ZrNi<sub>7</sub> in P-6m2 / DFT-PBEsol / K<sub>0</sub> 203 GPa
MnSn(PO<sub>4</sub>)<sub>2</sub> in P2<sub>1</sub>/m / r²SCAN+U / E<sub>f</sub> -2.32 eV/atom
Na<sub>3</sub>LiBe<sub>2</sub>H<sub>8</sub> in P-3m1 / DFT-r2SCAN / m<sub>h</sub>* (ab plane) 2.2 m0 / m<sub>h</sub>* (∥ c) 2.0 m0
CaCo<sub>2</sub>Ga<sub>9</sub> in P6/mmm / DFT-r2SCAN / imaginary dielectric function ε<sub>2</sub> (interband only) at 3 eV 25 / imaginary dielectric function ε<sub>2</sub> (interband only) at 5 eV 9.0